DFT results

We ran r²SCAN+SOC on p-type carriers in laffittite (AgHgAsS3) and found that its highest power factor over relaxation time (300 K) is 11 ×10¹⁰ W/(m K² s), its highest power factor over relaxation time (600 K) is 20 ×10¹⁰ W/(m K² s) and its highest power factor over relaxation time (900 K) is 25 ×10¹⁰ W/(m K² s). We ran r²SCAN+rVV10 on monoclinic Na2MnO3 in C2/m, no. 12 and found that its volume is 10.1 Å³/atom. When monoclinic NaCu2F6 in C2/m, no. 12 is calculated with DFT (r2SCAN), the hole mass (at 17° from [10−1]) is 10 m_e and the hole mass (along b) is 13 m_e. When orthorhombic Sc2Co2MnCuGe4 in C222, no. 21 is calculated with MACE-MPA-0 (machine-learned potential), the lowest optical phonon at the zone centre (negative if imaginary) is 71.21 cm⁻¹.